Calculated properties

Q: What does DFT-HSE06 give for Cd$_{5}$S$_{2}$Se$_{3}$ (R3m, rhombohedral) ((0001) in-plane biaxial strain of -0.5%)?
A: The atomic volume is 27.4 Å3/atom.

Task: estimate the r²SCAN+U+rVV10 result for CsGe$_{2}$VBr$_{8}$ (P$\bar{3}$, trigonal).
Answer: atomic volume 31.0 Å3/atom